Calculated properties

crystal, space group, system, method, remark, result
orthorhombic ScBN2, Amm2, in the AlBN2 lattice, rev-vdW-DF2, -, average nearest-neighbor distance 1.506 angstrom; mean Sc-site bond distance (CN = 3) 1.891 angstrom
BN, F-43m, "-4.5% biaxial strain in the (001) plane, other dimensions held", DFT (PBEsol), -, average nearest-neighbor distance 1.516 angstrom; distance from boron to the closest atom in its first coordination shell 1.516 angstrom; longest B–X distance (X = first-shell neighbor) 1.516 angstrom
gamma-ZrH, P42/mmc, +0.75% shear strain between [001] and [100], DFT (PBEsol), -, average nearest-neighbor distance 2.024 angstrom; distance from zirconium to the closest atom in its first coordination shell 2.024 angstrom; longest Zr–X distance (X = first-shell neighbor) 2.027 angstrom
ferroelectric LiNbO3, R3c, "+2.4% biaxial strain parallel to (11-20), zero out-of-plane strain", DFT (PBE), -, average nearest-neighbor distance 1.930 angstrom; distance from oxygen to the closest atom in its first coordination shell 1.873 angstrom; longest O–X distance (X = first-shell neighbor) 2.299 angstrom
trigonal SrGaSiH, P3m1, -, DFT (PBEsol), doubtful, average nearest-neighbor distance 2.097 angstrom
CuPt-type In0.5Ga0.5P, -, "(11-20)-oriented surface, 8.0 Å thick layer", DFT (PBEsol), -, average nearest-neighbor distance 2.383 angstrom; extent of the slab's atomic coordinates along the surface normal 6.769 angstrom; shortest nearest-neighbor distance 2.323 angstrom
CuTlS2, I-42d, on the lattice of CuTlSe2, DFT (r2SCAN), -, average nearest-neighbor distance 2.489 angstrom; mean S-site bond distance (CN = 2) 2.413 angstrom
ZrS, P4/nmm, +2.25% shear strain between [100] and [001], DFT (PBEsol), -, average nearest-neighbor distance 2.585 angstrom; distance from zirconium to the closest atom in its first coordination shell 2.585 angstrom; longest Zr–X distance (X = first-shell neighbor) 2.767 angstrom
tetragonal WSi2, I4/mmm, "(001)-oriented surface, 7.8 Å thick layer", DFT (PBEsol), -, average nearest-neighbor distance 2.547 angstrom; extent of the slab's atomic coordinates along the surface normal 6.355 angstrom; shortest nearest-neighbor distance 2.545 angstrom
LiOH, P4/nmm, "+2% biaxial strain in the (001) plane, other dimensions held", r2SCAN+D3(BJ), -, average nearest-neighbor distance 1.293 angstrom; distance from lithium to the closest atom in its first coordination shell 1.953 angstrom; longest Li–X distance (X = first-shell neighbor) 1.953 angstrom
rhombohedral AlBNSb, R3m, in the AlBNAs lattice, DFT (PBEsol), -, average nearest-neighbor distance 1.776 angstrom; mean Sb-site bond distance (CN = 3) 2.136 angstrom
cubic MgPd, Pm-3m, in the MgAu lattice, DFT (PBEsol), -, average nearest-neighbor distance 2.822 angstrom; mean Pd-site bond distance (CN = 8) 2.822 angstrom
B1 PbSe, -, "+2.25% biaxial strain parallel to (001), zero out-of-plane strain", DFT (PBEsol), -, average nearest-neighbor distance 3.052 angstrom; distance from lead to the closest atom in its first coordination shell 3.052 angstrom; longest Pb–X distance (X = first-shell neighbor) 3.120 angstrom
MgZnF4, P-421m, "(100) surface, 9.5 Å film", DFT (PBE), -, average nearest-neighbor distance 1.989 angstrom; extent of the slab's atomic coordinates along the surface normal 9.243 angstrom; shortest nearest-neighbor distance 1.938 angstrom
cubic InB3N4, P-43m, "+1.5% biaxial strain parallel to (001), zero out-of-plane strain", DFT (PBEsol), -, average nearest-neighbor distance 1.718 angstrom; distance from indium to the closest atom in its first coordination shell 1.979 angstrom; longest In–X distance (X = first-shell neighbor) 1.979 angstrom
tetragonal ordered AgIn0.5Ga0.5, P4/mmm, in the Ag2InSn lattice, DFT (r2SCAN), -, average nearest-neighbor distance 3.095 angstrom; mean Ga-site bond distance (CN = 12) 3.100 angstrom